* Pd2AuSn2 in P3m1: r²SCAN energy above the ground-state hull 45 meV/atom, cohesive energy E_c 3.99 eV/atom, DOS at the Fermi level 0.33 per eV per atom, bare Sommerfeld coefficient 3.95 mJ/(mol K²), crystal density 11.02 g/cc, E_form (SOC) -0.352 eV/atom